Compound	Symmetry	Method	Volume magnetization μ_0M [T]	Spin polarization at the Fermi level [%]
Sc3TaCo4	P4/mmm, no. 123	r2SCAN	0.22	65
KZrTe2	R3m	r2SCAN+rVV10	0.015	7